First-principles data

Task: estimate the GGA-PBE result for Ca2FeTaO6 (P4/mmm).
Answer: cell volume (10 atoms) 123.0 Å³

Task: estimate the r²SCAN result for orthorhombic Fe$_{13}$Si$_{3}$ (Amm2, #38).
Answer: volume of the unit cell 369.9 Å³ and number of atoms in the cell 32

Task: estimate the HSE result for PbMn2F6 (P-31m).
Answer: volume of the conventional unit cell (Z = 1) 141.9 Å³

Q: What does r²SCAN give for rhombohedral PtGeF$_{6}$ (R$\bar{3}$, #148)?
A: The unit cell volume (hexagonal axes) is 305.0 Å³, the number of formula units Z is 3 and the volume per atom is 12.71 Å³.

Q: What does GGA-PBEsol give for monoclinic MgSbSe$_{2}$Br (C2/m, #12)?
A: The volume of the conventional unit cell (Z = 4) is 508.6 Å³ and the volume per atom is 25.43 Å³.

Task: estimate the r2SCAN+rVV10 result for orthorhombic NaLiAgTaS$_{4}$ (I222, #23).
Answer: conventional cell volume (Z = 2) 336.2 Å³

Q: What does DFT-LDA give for trigonal Sc$_{2}$O$_{2}$Te (P$\bar{3}$m1, #164)?
A: The unit cell volume (Z = 1) is 74.99 Å³.

Q: What does r2SCAN+SOC give for tetragonal Nb$_{2}$V$_{2}$Si$_{4}$As$_{3}$P (I4mm, #107)?
A: The cell volume V (24 atoms) is 359.7 Å³.